[DFT (r2SCAN)] Zr2BiAs (P63/mmc): elastic constant (C11) = 158 GPa, elastic constant (C12) = 71.0 GPa, elastic constant (C13) = 82.7 GPa, elastic constant (C33) = 172 GPa, elastic constant (C44) = 97.4 GPa
[DFT (r2SCAN)] Cd1 F6 Pd1 (#148): elastic constant (C11) = 49.8 GPa, elastic constant (C12) = 12.4 GPa, elastic constant (C13) = 30.1 GPa, elastic constant (C33) = 66.7 GPa, elastic constant (C44) = 32.7 GPa, elastic constant (C14) = -13.7 GPa
[DFT (r2SCAN)] Ge1 Rh1 Si1 Y2 (#12): elastic constant (C46) = -2.1 GPa
[r2SCAN+rVV10] Ba3 S1 Se2 (#164): elastic constant (C11) = 73.2 GPa, elastic constant (C12) = 23.1 GPa, elastic constant (C13) = 31.3 GPa, elastic constant (C33) = 64.8 GPa, elastic constant (C44) = 33.6 GPa, elastic constant (C14) = 11.8 GPa
[r2SCAN+rVV10] ordered In0.5Al0.5S (#15): elastic constant (C44) = 9.4 GPa, elastic constant (C55) = 26.7 GPa, elastic constant (C66) = 13.5 GPa, elastic constant (C15) = -10.4 GPa, elastic constant (C25) = -6.7 GPa, elastic constant (C35) = -18.4 GPa
[DFT (r2SCAN)] ordered NiGe0.25Si0.75 (#11): elastic constant (C44) = 107 GPa, elastic constant (C55) = 135 GPa, elastic constant (C66) = 133 GPa, elastic constant (C15) = 5.4 GPa, elastic constant (C25) = -0.5 GPa, elastic constant (C35) = -7.2 GPa
[r2SCAN+rVV10] C2H2KN9 (#14): elastic constant (C44) = 7.6 GPa, elastic constant (C55) = 2.8 GPa, elastic constant (C66) = 6.2 GPa, elastic constant (C15) = -2.4 GPa, elastic constant (C25) = 0.3 GPa, elastic constant (C35) = 2.4 GPa
[DFT (r2SCAN)] B1 Ge1 Li1 O4 (#82): elastic constant (C11) = 176 GPa, elastic constant (C12) = 36.8 GPa, elastic constant (C13) = 76.1 GPa, elastic constant (C33) = 154 GPa, elastic constant (C44) = 79.5 GPa, elastic constant (C66) = 66.2 GPa
[DFT (r2SCAN)] NaNdTiO4 (P4/nmm): elastic constant (C11) = 225 GPa, elastic constant (C12) = 61.1 GPa, elastic constant (C13) = 99.9 GPa, elastic constant (C33) = 161 GPa, elastic constant (C44) = 53.2 GPa, elastic constant (C66) = 77.7 GPa
[DFT (r2SCAN)] Ag6 F12 Se1 (#148): elastic constant (C15) = -1.8 GPa
[r2SCAN+rVV10 and r2SCAN] Br4 Nb1 O1 Tl1 (#5): elastic constant (C44) = 16.8 GPa, elastic constant (C55) = 11.4 GPa, elastic constant (C66) = 12.0 GPa, elastic constant (C15) = -3.0 GPa, elastic constant (C25) = -1.6 GPa, elastic constant (C35) = -2.8 GPa
[r2SCAN+U] Cr1 O12 Ti6 (#2): elastic constant (C24) = 14.3 GPa, elastic constant (C25) = -25.4 GPa, elastic constant (C26) = 12.4 GPa, elastic constant (C34) = -0.5 GPa, elastic constant (C35) = 20.5 GPa, elastic constant (C36) = -24.3 GPa
[DFT (r2SCAN)] Al1 Ca2 Mn1 Se5 (#36): elastic constant (C44) = 17.7 GPa, elastic constant (C55) = 28.2 GPa, elastic constant (C66) = 24.3 GPa
[DFT (r2SCAN)] Cd1 N3 O6 Rb1 (#146): elastic constant (C15) = -0.4 GPa
[DFT (r2SCAN)] Ga2 La8 Rh1 (#12): elastic constant (C46) = 5.5 GPa
[DFT (r2SCAN)] Au9 Zr1 (#12): elastic constant (C46) = 4.0 GPa